Calculated properties

| Compound | Symmetry | Theory | Volume of the conventional unit cell [Å³] | Number of atoms in the cell |
|---|---|---|---|---|
| Fe4CoNi2Ir | P4/mmm | r2SCAN | 95.92 | 8 |